Computed values

ClO2Rb in C2/c
functional: hybrid DFT (HSE06)
lowest zone-center optical phonon frequency (negative if imaginary): 25.88 cm⁻¹